Sr7Sn3O2 in Cmmm; r²SCAN; ratio of the second-largest to the largest principal plasma energy 0.77; fraction of incident solar radiation absorbed by a flat surface 63 %; visible light transmission (VLT) at 200 nm film thickness 0.00 %; localised surface plasmon Q factor (−ε1/ε2) for 555 nm light 0.00; R(555 nm) 39 %; ΔR between polarizations at 555 nm 14 points